Simulation summary

Compound & Symmetry & Theory & Result \\
\hline
rubidium copper chloride Rb$_{3}$Cu$_{2}$Cl$_{7}$ & Ccce & r²SCAN+rVV10 & distance to the next valence band of its spin 0.63 eV \\
NaCeSn2Br8 & P2/m & r²SCAN+U & distance to the next valence band of its spin 0.16 eV; distance to the valence top of the other spin 0.16 eV \\
lanthanum scandium chromium sulfide La$_{2}$ScCrS$_{6}$ & P2$_{1}$/c & r²SCAN & distance to the next valence band of its spin 0.06 eV \\
potassium scandium plutonium oxide K$_{2}$ScPuO$_{6}$ & Fm-3m & r²SCAN & distance to the next valence band of its spin 0.00 eV \\
strontium rhenium fluoride SrReF$_{6}$ & Fm-3m & r²SCAN & distance to the next valence band of its spin 0.00 eV \\
potassium sodium iron oxide K$_{2}$Na$_{4}$Fe$_{2}$O$_{5}$ & P4$_{2}$/mnm & r²SCAN+U & distance to the next valence band of its spin 0.00 eV \\
rubidium magnesium plutonium telluride RbMgPuTe$_{3}$ & P2$_{1}$/m & r²SCAN+rVV10 & distance to the next valence band of its spin 0.33 eV \\
praseodymium cobalt platinum oxide Pr$_{2}$CoPtO$_{6}$ & P2$_{1}$/c & r²SCAN+U & distance to the next valence band of its spin 0.00 eV \\